Calculated properties

Compound  Symmetry  System  Functional  Remark  Result
HgBr<sub>2</sub>  No. 164  p-type carriers  r2SCAN + SOC  -  Seebeck coefficient at 900 K and a carrier concentration of 1e+18 cm⁻³ 856 uV/K; Seebeck coefficient at 900 K and a carrier concentration of 1e+19 cm⁻³ 658 uV/K; Seebeck coefficient at 900 K and a carrier concentration of 1e+20 cm⁻³ 461 uV/K; Seebeck coefficient at 900 K and a carrier concentration of 1e+21 cm⁻³ 270 uV/K
MgSnTe2  R-3m  holes  r2SCAN + SOC  The undoped crystal's own electrons and holes change the coefficient by 10 μV/K or more up to 10¹⁹ per cm³ at 300 K, up to 10²⁰ at 600 K and up to 10²⁰ at 900 K, and the second set's often at heavier doping and lower temperature too. Those values, of which some even have their sign reversed, hang on the overlap, and on giving electrons and holes the same relaxation time. r2SCAN can close a real gap. HSE06 gives these bands no gap  Seebeck coefficient at 900 K and a carrier concentration of 1e+18 cm⁻³ -103 uV/K; Seebeck coefficient at 900 K and a carrier concentration of 1e+19 cm⁻³ -93 uV/K; Seebeck coefficient at 900 K and a carrier concentration of 1e+20 cm⁻³ 19 uV/K
SnTi<sub>3</sub>O<sub>8</sub>  No. 71  n-type conduction  HSE06 + SOC  -  Seebeck coefficient at 900 K and a carrier concentration of 1e+18 cm⁻³ -737 uV/K; Seebeck coefficient at 900 K and a carrier concentration of 1e+19 cm⁻³ -539 uV/K; Seebeck coefficient at 900 K and a carrier concentration of 1e+20 cm⁻³ -345 uV/K; Seebeck coefficient at 900 K and a carrier concentration of 1e+21 cm⁻³ -174 uV/K
Tl2HgGeTe4  I-42m  electrons  r2SCAN + SOC  The undoped crystal's own electrons and holes change the coefficient by 10 μV/K or more up to 10¹⁸ per cm³ at 300 K, up to 10¹⁹ at 600 K and up to 10²⁰ at 900 K, and the second set's often at heavier doping and lower temperature too. Those values hang on the gap, and on giving electrons and holes the same relaxation time. r2SCAN usually makes a gap too narrow. HSE06 gives these bands a gap of 0.32 eV  Seebeck coefficient at 900 K and a carrier concentration of 1e+18 cm⁻³ -133 uV/K; Seebeck coefficient at 900 K and a carrier concentration of 1e+19 cm⁻³ -151 uV/K; Seebeck coefficient at 900 K and a carrier concentration of 1e+20 cm⁻³ -170 uV/K; Seebeck coefficient at 900 K and a carrier concentration of 1e+21 cm⁻³ -79 uV/K
Ge<sub>3</sub>AsP<sub>2</sub>  No. 12  n-type conduction  r2SCAN + SOC  The undoped crystal's own electrons and holes change the coefficient by 10 μV/K or more up to 10¹⁹ per cm³ at 900 K, and the second set's often at heavier doping and lower temperature too. Those values hang on the gap, and on giving electrons and holes the same relaxation time. r2SCAN usually makes a gap too narrow. HSE06 gives these bands a gap of 1.07 eV  Seebeck coefficient at 900 K and a carrier concentration of 1e+18 cm⁻³ -268 uV/K; Seebeck coefficient at 900 K and a carrier concentration of 1e+19 cm⁻³ -494 uV/K; Seebeck coefficient at 900 K and a carrier concentration of 1e+20 cm⁻³ -320 uV/K; Seebeck coefficient at 900 K and a carrier concentration of 1e+21 cm⁻³ -153 uV/K
YBr3  R-3  electrons  r2SCAN + SOC  -  Seebeck coefficient at 900 K and a carrier concentration of 1e+18 cm⁻³ -812 uV/K; Seebeck coefficient at 900 K and a carrier concentration of 1e+19 cm⁻³ -613 uV/K; Seebeck coefficient at 900 K and a carrier concentration of 1e+20 cm⁻³ -415 uV/K; Seebeck coefficient at 900 K and a carrier concentration of 1e+21 cm⁻³ -215 uV/K
C<sub>8</sub>H<sub>5</sub>N<sub>4</sub>NaO<sub>4</sub>  No. 2  n-type conduction  r2SCAN + SOC  The electrons are so heavy that they may hop rather than move in bands, which the calculation assumes  Seebeck coefficient at 900 K and a carrier concentration of 1e+18 cm⁻³ -742 uV/K; Seebeck coefficient at 900 K and a carrier concentration of 1e+19 cm⁻³ -544 uV/K; Seebeck coefficient at 900 K and a carrier concentration of 1e+20 cm⁻³ -345 uV/K; Seebeck coefficient at 900 K and a carrier concentration of 1e+21 cm⁻³ -138 uV/K
PrO<sub>3</sub>H<sub>3</sub>  No. 176  p-type carriers  HSE06  -  Seebeck coefficient at 900 K and a carrier concentration of 1e+18 cm⁻³ 719 uV/K; Seebeck coefficient at 900 K and a carrier concentration of 1e+19 cm⁻³ 521 uV/K; Seebeck coefficient at 900 K and a carrier concentration of 1e+20 cm⁻³ 326 uV/K; Seebeck coefficient at 900 K and a carrier concentration of 1e+21 cm⁻³ 159 uV/K